cubic ReTcO6 in Fm-3m; r²SCAN; volume of the conventional unit cell 418.6 Å³; number of formula units Z 4; volume per atom 13.08 Å³
orthorhombic SrCu2O4 in Cmmm; r²SCAN; volume of the conventional unit cell (14 atoms) 194.5 Å³